DFT results

At the PBEsol+DMFT level, the Ta-Nb-Ga compound TaNbGa2 in Pm, No. 6 shows an electronic specific heat coefficient Cel/T of 2.164 mJ/(mol K²).
According to PBEsol+DMFT, Ni2Au in P-3m1 (on the lattice of Rh2Au) has an electronic specific heat coefficient Cel/T of 94.68 mJ/(mol K²).
At the PBEsol+DMFT level, the Sc-Ir-Co compound Sc3Ir2Co in P-3m1, No. 164 shows an electronic specific heat coefficient Cel/T of 7.710 mJ/(mol K²).
According to PBEsol+DMFT, the Ti-Co-Ag compound Ti4CoAg in P4/mmm, No. 123 has an electronic specific heat coefficient Cel/T of 15.306 mJ/(mol K²).
At the PBEsol+DMFT level, a (10-11) slab of Ti-Pt-Al compound TiPt2Al4 in R-3m, No. 166 (10.9 Å film) shows an electronic specific heat coefficient Cel/T of 15.274 mJ/(mol K²).
According to PBEsol+DMFT, Ni1 Pr1 Rh1 Sb1 Sn1 in P4/nmm, No. 129 has an electronic specific heat coefficient Cel/T of 7.240 mJ/(mol K²).
At the PBEsol+DMFT level, the Nb-Ru-Al compound NbRu4Al3 in Cmmm, No. 65 shows an electronic specific heat coefficient Cel/T of 8.456 mJ/(mol K²).
According to PBEsol+DMFT, the Hf-Fe-Pd compound HfFe4Pd in F-43m, No. 216 (+4.5% shear strain between [110] and [001]) has an electronic specific heat coefficient Cel/T of 170.34 mJ/(mol K²).
According to PBEsol+DMFT, ZrTiIr6 in Fm-3m (-0.8% uniaxial strain along [001]) has an electronic specific heat coefficient Cel/T of 12.408 mJ/(mol K²).
At the PBEsol+DMFT level, a (1 0 0) slab of barium rhodium palladium antimonide (BaRhPdSb2) in P4/nmm, No. 129 (9.4 Å film) shows an electronic specific heat coefficient Cel/T of 9.305 mJ/(mol K²).
At the PBEsol+DMFT level, titanium tantalum tungsten carbide (Ti2Ta3WC3) in P3m1, No. 156 shows an electronic specific heat coefficient Cel/T of 14.445 mJ/(mol K²).
According to PBEsol+DMFT, the Mg-Sc-Pd compound MgSc2Pd3 in P4/mmm, No. 123 has an electronic specific heat coefficient Cel/T of 7.038 mJ/(mol K²).